Calculated properties

Te4O9 in R-3, Al atom occupying a Te lattice site (AlTe) (6-fold site), site fraction 1/8
functional: SOGGA11
remark: doubtful: it includes the strain energy of another functional's geometry
substitution energy: -1.3 eV

NiRu2Sc3 in P4/mmm, Zn atom occupying a Ni lattice site (ZnNi), site fraction 1/4
functional: DFT-LDA
remark: doubtful: it includes the strain energy of another functional's geometry
substitution energy: 0.3 eV

MgCa2Ba in C2/m, Y atom occupying a Ba lattice site (YBa), site fraction 1/8
functional: r²SCAN
substitution energy: 0.2 eV

ordered Sc2AsSe0.5S0.5 in P2/m, Cl atom occupying a S lattice site (ClS), site fraction 1/4
functional: HSE
remark: doubtful: it includes the strain energy of another functional's geometry
substitution energy: 1.5 eV

Y8BTe4S3 in R-3m, C atom occupying a S lattice site (CS), site fraction 1/6
functional: DFT-LDA
remark: doubtful: it includes the strain energy of another functional's geometry
substitution energy: 3.8 eV

InCo4Se8 in I-4m2, S atom occupying a Se lattice site (SSe) (3-fold site), site fraction 1/16
functional: HSE
substitution energy: 0.0 eV

monoclinic zirconium oxide, Ru atom occupying a Zr lattice site (RuZr), site fraction 1/8
functional: r2SCAN+D3(BJ)
substitution energy: 9.1 eV

CuKSe in P63/mmc, Br atom occupying a Se lattice site (BrSe), site fraction 1/8
functional: AM05
remark: doubtful: it includes the strain energy of another functional's geometry
substitution energy: 1.3 eV

Ga2Ti6P in P-62m, In atom occupying a Ga lattice site (InGa), site fraction 1/6
functional: PET-OMat-S (machine-learned potential)
substitution energy: 1.1 eV

monoclinic zinc molybdenum oxide, Ge atom occupying a Mo lattice site (GeMo), site fraction 1/4
functional: GGA-PBEsol
substitution energy: 5.5 eV

WZr3N6 in Cmc21, Nb atom occupying a W lattice site (NbW), site fraction 1/4
functional: GGA-PBEsol
substitution energy: 0.5 eV

Al2ZrSc9 in P4/mmm, Ga atom occupying an Al lattice site (GaAl), site fraction 1/4
functional: GGA-PBEsol
substitution energy: -0.3 eV

CdIn2O4 (cadmium indium oxide) in I41/amd, Ti atom occupying a Cd lattice site (TiCd), site fraction 1/4
functional: r²SCAN
substitution energy: -2.4 eV

AlIn5P3Sb3 in Cm, Sn atom occupying a Sb lattice site (SnSb) (next to 4 In), site fraction 1/9
functional: r²SCAN
remark: doubtful
substitution energy: 0.9 eV

MoAl5 in P6322, Bi substituting for Mo, 1 in 8
functional: r2SCAN+SOC
remark: doubtful: it includes the strain energy of another functional's geometry
substitution energy: 5.4 eV

Ga3Cu2Sc3 in Cmcm, Sn atom occupying a Ga lattice site (SnGa) (10-fold site), site fraction 1/18
functional: HSE
remark: doubtful: it includes the strain energy of another functional's geometry
substitution energy: 0.2 eV

ordered Hf0.5Zr0.5Ir3 in P4/mmm, W atom occupying a Zr lattice site (WZr), site fraction 1/4
functional: r2SCAN+SOC
remark: doubtful: it includes the strain energy of another functional's geometry
substitution energy: 1.3 eV

Li4SeO5 in C2/c, S atom occupying a Se lattice site (SSe), site fraction 1/4
functional: mBEEF
remark: doubtful: it includes the strain energy of another functional's geometry
substitution energy: -1.5 eV

D019 trititanium aluminide, Au atom occupying a Ti lattice site (AuTi), site fraction 1/18
functional: vdW-DF3-opt1
substitution energy: -0.2 eV

thortveitite-type scandium digermanate, Cu atom occupying a Ge lattice site (CuGe), site fraction 1/8
functional: r²SCAN
substitution energy: 6.3 eV

ordered Ga0.5Al0.5P0.125As0.875 in R3, Sn atom occupying an Al lattice site (SnAl) (site 2 of 2), site fraction 1/8
functional: r²SCAN
substitution energy: 1.3 eV

ordered In0.875Ga0.125Se0.75S0.25 in Pm, Cl atom occupying a S lattice site (ClS) (site 2 of 2), site fraction 1/4
functional: HSE06+D3(BJ)
substitution energy: 0.9 eV

Ta4Zr3C7 in C2/m, Hf atom occupying a Zr lattice site (HfZr) (site 1 of 2), site fraction 1/9
functional: PET-OMAD-S (machine-learned potential)
substitution energy: -0.1 eV

B7P2As3Sb2 in R3m, Ge atom occupying a P lattice site (GeP) (site 1 of 2), site fraction 1/6
functional: r²SCAN
remark: doubtful
substitution energy: 1.3 eV